Calculated properties

| Compound | Symmetry | Theory | Calculated energy gap for one spin direction [eV] |
|---|---|---|---|
| Mn4Zn3YO12 | Im-3, no. 204 | HSE06 hybrid DFT | 3.74 |
| CoAgI4 | I-4, no. 82 | HSE06 hybrid DFT | 2.83 |
| V2AlTe4 | Fd-3m, no. 227 | HSE06 hybrid DFT | 0.60 |
| Ni4AgS8 | F-43m, no. 216 | HSE06 hybrid DFT | 1.11 |
| Fe2Ca3O7 | Cmc21, no. 36 | HSE06 hybrid DFT | 2.55 |
| yttrium iridate | Fd-3m, no. 227 | HSE06 hybrid DFT | 3.73 |
| RbCuMnSe2S | P21/m | HSE06 hybrid DFT | 2.02 |
| In4MnCuSe8 | R3m, no. 160 | HSE06 hybrid DFT | 0.93 |